DFT results

| Formula | Symmetry | Theory | Result |
|---|---|---|---|
| Y3Bi4O8Cl5 | No. 99 | r²SCAN+rVV10 | splitting between the top two valence bands at the VBM 1.14 eV; minimum VB1–VB2 splitting over states near the VBM 0.99 eV |
| Mg3Ga4S9 | No. 164 | r²SCAN+rVV10 | splitting between the top two valence bands at the VBM 0.00 eV; minimum interband spacing to the next-higher band over near-edge electron states 0.09 eV; minimum VB1–VB2 splitting over states near the VBM 0.00 eV; mean in-plane effective mass of electrons m_e* 0.20 m_e |
| NaMn2SbSe | P4mm | r2SCAN | splitting between the top two valence bands at the VBM 0.58 eV; minimum interband spacing to the next-higher band over near-edge electron states 0.26 eV; minimum VB1–VB2 splitting over states near the VBM 0.48 eV |
| WSeS | No. 187 | r2SCAN | splitting between the top two valence bands at the VBM 1.13 eV; minimum interband spacing to the next-higher band over near-edge electron states 0.99 eV; minimum VB1–VB2 splitting over states near the VBM 0.47 eV; average in-plane electron effective mass (r2SCAN) 0.31 m_e |
| PdPtCl6 | No. 2 | r²SCAN+rVV10 | splitting between the top two valence bands at the VBM 0.58 eV; minimum interband spacing to the next-higher band over near-edge electron states 1.06 eV; minimum VB1–VB2 splitting over states near the VBM 0.18 eV; larger of the electron and hole density-of-states effective masses 4.70 m_e |
| ZnIn2S4 | No. 160 | r²SCAN+rVV10 | splitting between the top two valence bands at the VBM 0.00 eV; minimum interband spacing to the next-higher band over near-edge electron states 0.39 eV; minimum VB1–VB2 splitting over states near the VBM 0.00 eV; mean effective mass m* of the heavier charge carrier 0.81 m_e |